Calculated properties

Task: estimate the r²SCAN+U result for wolframite-type MnMoO4 (P2/c).
Answer: energy offset ΔE to the next same-spin valence band 0.00 eV

Q: What does r2SCAN meta-GGA give for BaO<sub>6</sub>Si<sub>2</sub>Sn (Cmcm) (remark: without LO-TO splitting)?
A: The maximum zone-center phonon frequency (no LO-TO splitting) is 1150 1/cm.

Q: What does r2SCAN meta-GGA give for Al<sub>4</sub>Ba (I4/mmm)?
A: The E<sub>f</sub> is -0.28 eV per atom.
Experiment gives it a formation enthalpy of -28 kcal/mol (298 K).

Task: estimate the HSE06 + spin-orbit coupling result for n-type conduction in CdO<sub>6</sub>Sb<sub>2</sub> (P-31m).
Answer: thermoelectric power (TEP) at 600 K with doping of 1e+18 per cubic centimetre -418 μV K⁻¹, thermoelectric power (TEP) at 600 K with doping of 1e+19 per cubic centimetre -226 μV K⁻¹ and thermoelectric power (TEP) at 600 K with doping of 1e+20 per cubic centimetre -76 μV K⁻¹

Task: estimate the r2SCAN meta-GGA result for Y3Ir3Zn (Cmcm).
Answer: ħω_p 2.75 eV, root mean square (RMS) electron velocity on the Fermi surface 3.33 ×10⁵ m/s, ρ<sub>0λ</sub> product 23.2 ×10⁻¹⁶ Ω m², min. plasma freq. 2.33 eV, largest intraband plasma frequency 3.08 eV and figure of merit ρλ along the optimal transport axis 18.0 ×10⁻¹⁶ Ω m²

Task: estimate the r2SCAN meta-GGA result for Ni<sub>8</sub>Pt<sub>2</sub>Ru (P-1).
Answer: E<sub>f</sub> -0.02 eV per atom

Task: estimate the LDA+SOC result for a freestanding sheet of NbSe<sub>4</sub>Sn (C2/m) (2 layers).
Answer: DOS near E<sub>F</sub> (about ±0.2 eV) 0.461 states/eV per atom

Task: estimate the r²SCAN+rVV10 with HSE06 band edges result for a film of ZnSiAs<sub>2</sub>(100) [I-42d] on GaP(100) [F-43m], fit 2 (remark: not checked against measurements).
Answer: E<sub>v</sub>(ZnSiAs<sub>2</sub>) - E<sub>v</sub>(GaP) 0.38 eV and E<sub>c</sub>(ZnSiAs<sub>2</sub>) - E<sub>c</sub>(GaP) -0.14 eV

Q: What does r²SCAN+U+rVV10 give for Br<sub>2</sub>Cl<sub>2</sub>W (C2/m)?
A: The a-axis electron effective mass is 1.8 m_e and the electron effective mass along b is 3.6 m_e.

Q: What does r2SCAN meta-GGA give for CsAlGeO4 (Imm2)?
A: The electron effective mass along [001] is 0.41 m_e, the a-axis electron effective mass is 0.42 m_e and the electron effective mass along b is 0.46 m_e.

Task: estimate the r²SCAN+rVV10 result for Cr(110) on a Li<sub>2</sub>O(111) substrate (remark: this method failed a lab check: a work of adhesion's change between two substrates).
Answer: interface separation energy 0.590 J m-2, work of adhesion W<sub>ad</sub> (at most 2γ_metal) 0.588 J m-2 and equilibrium contact angle 144 °

Q: What does r²SCAN + spin-orbit coupling give for CdHgSe<sub>2</sub> (Cm) (remark: The undoped crystal's own electrons and holes change the coefficient by 10 μV/K or more up to 10¹⁹ per cm³ at 300 K, up to 10¹⁹ at 600 K and up to 10²⁰ at 900 K, and the second set's often at heavier doping and lower temperature too. Those values, of which some even have their sign reversed, hang on the gap, and on giving electrons and holes the same relaxation time. r2SCAN usually makes a gap too narrow. HSE06 gives these bands a gap of 0.54 eV)?
A: The 300 K thermoelectric power (TEP) without doping is -131 μV K⁻¹, the 600 K thermoelectric power (TEP) without doping is -98 μV K⁻¹ and the 900 K thermoelectric power (TEP) without doping is -84 μV K⁻¹.

Q: What does r2SCAN meta-GGA give for K<sub>6</sub>MgO<sub>4</sub> (P6<sub>3</sub>mc) (at 300 K)?
A: The frequency ω at which the normalized cumulative κ<sub>L</sub> of 100 nm grains reaches 50% is 48 1/cm and the frequency ω at which the normalized cumulative κ<sub>L</sub> of 100 nm grains reaches 90% is 161 1/cm.

Q: What does r2SCAN meta-GGA give for O<sub>2</sub>TeY<sub>2</sub> (I4/mmm) (+2% biaxial strain in the (110) plane)?
A: The lowest zone-centre optic mode frequency (negative when imaginary) is 45.93 1/cm, the average electronic part of the relative permittivity is 6.264 and the long-wavelength index of refraction (isotropic average) is 2.503.

Task: estimate the r2SCAN meta-GGA result for AuC<sub>2</sub>GeNb<sub>4</sub> (P-6m2).
Answer: ħω_p 3.66 eV, root mean square (RMS) electron velocity on the Fermi surface 3.37 ×10⁵ m/s, ρ<sub>0λ</sub> product 14.2 ×10⁻¹⁶ Ω m², min. plasma freq. 2.89 eV, largest intraband plasma frequency 3.99 eV and figure of merit ρλ along the optimal transport axis 12.3 ×10⁻¹⁶ Ω m²

Task: estimate the HSE06 hybrid DFT result for the (010) surface of AlMoO4 (Cmmm) (ending in O over AlMoO2, from the bulk band edges).
Answer: E<sub>vac</sub> − E<sub>CBM</sub> 4.97 eV

Q: What does r²SCAN+rVV10 give for F<sub>6</sub>NNbO (P-1)?
A: The crystal density is 3.31 g cm⁻³ and the cohesion energy is 4.67 eV per atom.

Q: What does HSE06 hybrid DFT give for O<sub>10</sub>Sn<sub>3</sub>Ti<sub>2</sub> (P-42<sub>1</sub>m)?
A: The calculated band gap is 3.46 eV.

Task: estimate the r2SCAN meta-GGA result for a (310)-oriented surface of Co<sub>2</sub>FeSi<sub>3</sub> (P2<sub>1</sub>2<sub>1</sub>2<sub>1</sub>).
Answer: surface energy σ 2.07 J m-2

Q: What does r2SCAN meta-GGA give for Co<sub>2</sub>GaTa (Fm-3m)?
A: The site magnetic moment (max.) is 1.16 μ_B, the magnetic polarization J is 0.45 T, the magnitude of the spin polarisation P at the Fermi energy is 100 % and the energy of the lowest non-ferromagnetic order relative to the ferromagnetic state is 131 meV per magnetic atom.

Task: estimate the r2SCAN meta-GGA result for As<sub>2</sub>C<sub>2</sub>Ca (R3m).
Answer: volume 19.2 Å3/atom

Task: estimate the r2SCAN meta-GGA result for Co<sub>5</sub>MoTi<sub>6</sub> (P4/mmm).
Answer: E<sub>f</sub> -0.34 eV per atom

Q: What does DD-RSH-CAM give for lanthanum incorporated on the mercury sublattice (La<sub>Hg</sub>) in Ag<sub>2</sub>HgSSnTe<sub>3</sub> (Cm)?
A: The trap level E<sub>t</sub> − E<sub>v</sub> (+/0) is 0.64 eV and the trap depth E<sub>c</sub> − E<sub>t</sub> (+/0) is 0.00 eV.

Q: What does r2SCAN meta-GGA give for Nb<sub>2</sub>Ru<sub>3</sub>Sn<sub>2</sub> (R3m) (at 300 K)?
A: The frequency ω at which the normalized cumulative κ<sub>L</sub> of 100 nm grains reaches 50% is 93 1/cm and the frequency ω at which the normalized cumulative κ<sub>L</sub> of 100 nm grains reaches 90% is 189 1/cm.